Task: estimate the r2SCAN+rVV10 with HSE06 band edges result for AlAs(100) [F-43m]/In2S3(001) [I41/amd].
Answer: valence offset (film less substrate) 0.49 eV and conduction offset (film less substrate) 0.54 eV

Task: estimate the DFT-r2SCAN result for Rb3K4AgF8 (space group C2/m).
Answer: mean electron effective mass 0.73 m_e

Q: What does r2SCAN+rVV10 with HSE06 band edges give for Se vacancy in ZnIn2TeSe3 (space group P1) (site 1a at 0.65 0.62 0.75) (remark: further charges may be stable)?
A: The zero phonon line (electron capture at charge +2) is 1.09 eV, the mean phonon energy (electron capture at charge +2) is 8 meV, the lower bound on the Huang Rhys factor (electron capture at charge +2) is 120.1 and the classical barrier to nonradiative capture (electron capture at charge +2) is 0.00 eV.

Task: estimate the DFT-r2SCAN result for La5Ru2Pt2 (space group Cmce).
Answer: permittivity at 633 nm (ε1) -3.5 and permittivity at 633 nm (ε2) 28